Crystal, Symmetry, Case, Functional, Remark, Result
WAlO4, C2/m, -1% biaxial strain in the (010) plane, DFT-r2SCAN, -, elastic strain energy 3.314 meV per atom; average in-plane stress (tensile positive) -5.448 GPa
quaternary Heusler TiFeCoSn, -, "(110)-oriented surface, 8.5 Å thick film", DFT-PBEsol, doubtful, E_vac − EF 4.38 eV
Ga2 Se4 Zn1, "P-42m, no. 111", -, PET-OMAD-S+D3(BJ) (machine-learned potential), -, wavenumber of the lowest-lying optical phonon at the Brillouin zone centre (negative if imaginary) 75.71 cm⁻¹
Al2 Pd3 Y1, "P6/mmm, no. 191", -, DFT-r2SCAN, -, mean Bader basin volume V_Bader of Y 16.4 Å^3; mean Bader basin volume V_Bader of Pd 24.0 Å^3; mean Bader basin volume V_Bader of Al 8.0 Å^3
Ca2 P2 Pd5, "P4/mmm, no. 123", -, DFT-r2SCAN, -, plasma frequency ωp 3.06 eV; rms electron group velocity at EF 4.90 ×10⁵ m/s; λ × ρ0 29.6 ×10⁻¹⁶ Ω m²; minimum plasma frequency 2.95 eV; maximum Drude plasma frequency 3.26 eV; resistivity × MFP along the best axis 28.4 ×10⁻¹⁶ Ω m²
Cs2 F8 K1 U1, "I-4m2, no. 119", -, r²SCAN+U, -, heat of formation -3.45 eV/atom
2H-AlN, -, oxygen–scandium defect pair (O_N–Sc_Al), DFT-HSE06, -, trap level Et − Ev (+/0) 4.81 eV; trap depth Ec − Et (+/0) 0.79 eV; trap level Et − Ev (0/−) 5.15 eV; trap depth Ec − Et (0/−) 0.44 eV
Ag2 Rh1 Sc3, "Cmmm, no. 65", -, DFT-r2SCAN, -, "resistivity × MFP, worst axis 12.8 ×10⁻¹⁶ Ω m²"
CaPtO3, P6322, -, r²SCAN shifted to the HSE06 gap, -, n(0) 2.15; ion-clamped dielectric constant 4.61; optical constant n at 589 nm 2.21; long-wavelength refractive-index anisotropy 0.285; birefringence at 589 nm 0.311; Abbe no. 24
"cubic Al(110)/tetragonal SrMoO4(112) stack, coincidence cell 4", -, -, r²SCAN+rVV10, this method failed a lab check: work of separation, ideal work of separation (W_sep) 0.751 J m-2
K4 O4 Sn1, "P-1, no. 2", vanadium substitutional on tin, DD-RSH-CAM, further charges may be stable, trap level Et − Ev (+/0) 4.24 eV
Ag4 La1 Mg5, "P4/mmm, no. 123", "neutral silver vacancy (site 2 of 2), cell size N_atoms = 40", DFT-r2SCAN, -, average outward relaxation of the first-neighbor shell around the defect -0.066 Å; displacement d_max of the most displaced host atom 0.102 Å
Ag2Cr2TiSe6, P-31m, "(10-10) surface, 10.8 Å film", PBEsol+DMFT, -, largest lasting magnetic moment of any d shell in the paramagnetic regime 3.279 μB; maximum instantaneous local moment of a d shell 3.511 μB
Ba2 Pd1 S1, "Imma, no. 74", -, PET-OMat-S (machine-learned potential), -, heat of formation -1.21 eV/atom
Ag2CdSiSe2S2, C2, holes, r²SCAN + spin-orbit coupling, "The undoped crystal's own electrons and holes change the coefficient by 10 μV/K or more up to 10¹⁸ per cm³ at 900 K, and the second set's often at heavier doping and lower temperature too. Those values hang on the gap, and on giving electrons and holes the same relaxation time. r2SCAN usually makes a gap too narrow. HSE06 gives these bands a gap of 1.70 eV", S at carrier concentration 1e+18 cm⁻³ and T = 900 K 678 uV/K; S at carrier concentration 1e+19 cm⁻³ and T = 900 K 528 uV/K; S at carrier concentration 1e+20 cm⁻³ and T = 900 K 332 uV/K; S at carrier concentration 1e+21 cm⁻³ and T = 900 K 155 uV/K
hexagonal GaS(0001)/hexagonal ZnO(10-10) stack, -, -, r²SCAN+rVV10, -, ideal work of separation (W_sep) 0.416 J m-2; minimum interfacial distance 3.05 Å; interface dipole -0.330 eV
Ba1 Cu1 Sc1 Se3, "Cmcm, no. 63", "Sc 2p level, reference: scandium, in space group 194", DFT-r2SCAN, -, EB referred to the valence-band maximum (VBM) 400.19 eV; core-electron binding energy shift (ΔCEBE) 1.89 eV; initial-state CLS 0.98 eV; relaxation contribution to the binding energy shift 0.92 eV
Cs1 Fe1 H6 Mg1 Rb1, "P3m1, no. 156", -, DFT-HSE06, -, mean atomic volume 15.8 Å3/atom
Fe3 O8 Sr2 Y1, "P4/mmm, no. 123", absolute temperature 300 K, r²SCAN+U, -, phonon frequency at 50% of cumulative κ_lat (grain size 100 nm) 108 cm⁻¹; phonon frequency at 90% of cumulative κ_lat (grain size 100 nm) 377 cm⁻¹
CoB, Pnma, +3% biaxial strain in the (010) plane, MACE-MPA-0 (machine-learned potential), -, wavenumber of the lowest-lying optical phonon at the Brillouin zone centre (negative if imaginary) 152.0 cm⁻¹
Ge5 Se6, "C2/m, no. 12", -, PET-OMat-S (machine-learned potential), -, heat of formation -0.20 eV/atom
Y2CuAu3Si4, P-4m2, -, DFT-r2SCAN, -, Bader partial charge averaged over Y sites 1.78 e; Bader partial charge averaged over Cu sites -0.15 e; Bader partial charge averaged over Au sites -1.46 e; Bader partial charge averaged over Si sites 0.24 e
ordered CdTe0.5S0.5, "I-42d, no. 122", "(110)-oriented surface, outermost layer Cd, subsurface TeS, from the bulk band edges", DFT-HSE06, -, surface electron affinity χ 4.39 eV
B1 Cs1 S2, "R-3c, no. 167", -, r²SCAN+rVV10 shifted to the HSE06 gap, -, refractive index perpendicular to the c axis at 589 nm 2.07; refractive index nc at 589 nm 1.72
Lu5Ga3, P63/mcm, no spin, DFT-r2SCAN, -, heat of formation -0.55 eV/atom
Au1 Co2 Hf5, "I4/mcm, no. 140", -, DFT-r2SCAN, -, hyperbolic bandwidth 0.00 eV; ⟨ε2^inter⟩ (800–2500 nm) 39
dugganite-type Pb3Zn3V2TeO14, -, -, r²SCAN+rVV10, -, heat of formation -1.86 eV/atom
In1 Ni6 Pd8, "Fmmm, no. 69", "double counting: fixed, kelvin: 600", "PBEsol+DMFT at 600 K with a fixed double counting, paramagnetic", -, DMFT spectral gap in the paramagnetic state 0.0 eV; largest screened local moment along one axis from paramagnetic DMFT 0.60 μB; largest unscreened (instantaneous) local moment along one axis within DMFT 1.06 μB
BaCoTeO5, C2/c, -, r²SCAN+U, has imaginary modes, softest phonon mode frequency (negative if unstable) -20 cm⁻¹; max. phonon frequency 776 cm⁻¹
Br6 Cu1 Ni2, "P-1, no. 2", -, r²SCAN+U+rVV10, -, ΔE_hull 16 meV per atom; density ρ 5.08 g/cm³
Cu1 Li2 Nb1 S4, "Pmn2_1, no. 31", -, DFT-r2SCAN, -, band gap Eg neglecting spin-orbit coupling (r2SCAN) 1.65 eV
beta-V4As3, -, -, DFT-r2SCAN, -, mean Bader basin volume V_Bader of V 11.1 Å^3; mean Bader basin volume V_Bader of As 21.4 Å^3